Cs3KCl4 (space group Pm-3m) was studied in GGA-PBE, where its unit cell volume equals 333.5 Å³, its number of formula units Z equals 1 and its volume per atom equals 41.68 Å³. Within r2SCAN+rVV10, Cs4In3AlTe8 (space group Cc) is found to have a unit cell volume of 2685 Å³ and a number of formula units Z of 4. Within GGA-PBEsol, rutile MoO2 (space group P42/mnm) is found to have a cell volume V (Z = 2) of 67.66 Å³. Within GGA-PBEsol, Hf3NbPt4Ge4 (space group Pm) is found to have a unit-cell volume (12 atoms) of 196.2 Å³ and a volume per atom of 16.35 Å³. LuSe (space group R3m) was studied in r2SCAN meta-GGA, where its conventional cell volume (hexagonal axes) equals 270.0 Å³ and its number of atoms in the cell equals 12. Within PBE+D4, Bi3SbTe6 (space group Cm) is found to have a volume of the conventional unit cell of 669.9 Å³, a number of atoms in the cell of 20 and a volume per atom of 33.49 Å³. Sc3Cu2AuSi3 (space group Amm2) was studied in PET-OMAD-S (machine-learned potential), where its unit cell volume (Z = 2) equals 282.2 Å³. Within PET-OMat-S (machine-learned potential), cubic perovskite LaMnO3 is found to have a cell volume V of 61.18 Å³ and a number of atoms in the cell of 5. TaCuZn2 (space group Cmmm) was studied in HSE06 hybrid DFT, where its unit cell volume equals 116.0 Å³ and its number of atoms in the cell equals 8. Within r2SCAN meta-GGA, Y2RhGa3 (space group P63/mmc) is found to have a unit cell volume of 224.0 Å³ and a number of atoms in the cell of 12. Within optB88-vdW, W2ZrS5Te (space group P3m1) is found to have a cell volume of 188.5 Å³ and a number of formula units Z of 1. V3Se4 (space group C2/m) was studied in r2SCAN+rVV10, where its unit cell volume (14 atoms) equals 266.8 Å³ and its volume per atom equals 19.06 Å³. matlockite-type SrClF (space group P4/nmm) was studied in PBE+D3, where its conventional cell volume (6 atoms) equals 118.4 Å³ and its volume per atom equals 19.74 Å³. Within r2SCAN meta-GGA, Er2CoRu3Ge4 (space group P-4m2) is found to have a volume of the unit cell (Z = 1) of 169.0 Å³. NaBiGe2Cl8 (space group P-1) was studied in r2SCAN+rVV10, where its volume of the conventional unit cell equals 327.4 Å³, its number of formula units Z equals 1 and its volume per atom equals 27.28 Å³. Within GGA-PBEsol, TiRhCu (space group Cmcm) is found to have a unit cell volume of 162.3 Å³, a number of formula units Z of 4 and a volume per atom of 13.53 Å³. CaNb2Ir2 (space group I4/mmm) was studied in r2SCAN meta-GGA, where its cell volume equals 206.0 Å³ and its number of atoms in the cell equals 10. Within PBE+U, Ca4Co6O13 (space group Fmm2) is found to have a conventional cell volume (Z = 4) of 1482 Å³. příbramite (CuSbSe2) (space group Pnma) was studied in r2SCAN+rVV10, where its cell volume equals 376.8 Å³ and its number of formula units Z equals 4. LiPd2Pb (space group Fm-3m) was studied in r2SCAN meta-GGA, where its conventional cell volume (Z = 4) equals 266.1 Å³. Within optB88-vdW, Ta5C2Ge2Sn (space group R3m) is found to have a unit cell volume (hexagonal axes, 30 atoms) of 548.8 Å³. K3Sc3Zr2O10 (space group Cm) was studied in r2SCAN+rVV10, where its volume of the unit cell (Z = 2) equals 553.3 Å³ and its volume per atom equals 15.37 Å³. Ag2Te2Se (space group C2/m) was studied in MACE-MPA-0 (machine-learned potential), where its unit-cell volume (Z = 2) equals 271.8 Å³. Within rev-vdW-DF2, MgSnO2 (space group P4mm) is found to have a unit cell volume (4 atoms) of 71.83 Å³.